Computed values

At the a learned potential, on a structure that the potential relaxed and DFT didn't level, Mg3Pt5Si (P-62m) shows a volume of the MLFF-optimized structure without DFT optimization of 15.21 A^3/atom, a formation energy from a machine-learning potential on its own relaxed structure without DFT relaxation of -0.706 eV/atom and a MLIP energy above competing phases (MLIP-relaxed structure, no DFT relaxation) of 72 meV/atom.